Simulation summary

Task: estimate the r²SCAN result for hexagonal V$_2$FePt$_6$ (P-62m).
Answer: unit cell volume (9 atoms) 131.0 Å³

Q: What does r²SCAN+rVV10 give for orthorhombic BaAl$_2$Te$_4$ (Cccm)?
A: The cell volume V is 986.4 Å³ and the number of formula units Z is 4.

Task: estimate the HSE03 result for tetragonal Cu$_2$AgZn (P4/mmm).
Answer: conventional cell volume (4 atoms) 55.93 Å³

Q: What does r²SCAN give for tetragonal Y$_3$PAs$_2$ (I4/mmm)?
A: The unit cell volume is 289.4 Å³ and the number of atoms in the cell is 12.